Calculated properties

crystal & symmetry & theory & result \\
\hline
CsAg$_{2}$SbCl$_{6}$ & #146 & r²SCAN+rVV10 & Sb 5p orbital occupancy per atom 1.9; Cl 3p orbital occupancy per atom 5.5; mean energy of the filled chlorine 3p states measured from the valence band edge -2.90 eV \\
marcasite iron disulfide & #58 & r2SCAN meta-GGA & average Bader charge of Fe 0.80 e; average Bader charge of S -0.40 e \\